GAM predicts that ZrSc2Pt3Pd3In3 in Imm2 has a volume of the conventional unit cell (Z = 2) of 441.3 Å³ and a volume per atom of 18.39 Å³. DFT (PBE) predicts that rhombohedral intermetallic LaCo₃Sn₇ in R-3c has a cell volume (hexagonal axes, Z = 6) of 1383 Å³. DFT (PBEsol) predicts that orthorhombic intermetallic WCu₂Ni in Pmmm has a volume of the conventional unit cell (4 atoms) of 48.87 Å³ and a volume per atom of 12.22 Å³. DFT (PBEsol) predicts that monoclinic silver cadmium gallium telluride (AgCdGaTe₃) in Cc has a unit cell volume (Z = 4) of 751.9 Å³ and a volume per atom of 31.33 Å³. DFT (PBEsol) predicts that hcp Ag in P63/mmc has a unit cell volume (2 atoms) of 33.34 Å³ and a volume per atom of 16.67 Å³. DFT (r2SCAN) predicts that trigonal platinum gallium silicide (Pt₃Ga₂Si₄) in P-3m1 has a volume of the unit cell (9 atoms) of 147.1 Å³. DFT (r2SCAN) predicts that trigonal Si₅C₃ in P3m1 has a volume of the conventional unit cell (8 atoms) of 97.89 Å³. DFT (PBEsol) gives triclinic Na₂InAlSe₃S in P1 a cell volume V of 214.3 Å³, a number of formula units Z of 1 and a volume per atom of 26.78 Å³.